{"formula": "ordered Mg0.5Hg0.5S", "sg": "I-42d", "xc": "r²SCAN", "highest LO frequency of the IR-active modes [cm-1]": 391}
{"formula": "AgCuF6", "sg": "R-3", "xc": "r2SCAN and HSE06", "highest LO frequency of the IR-active modes [cm-1]": 611}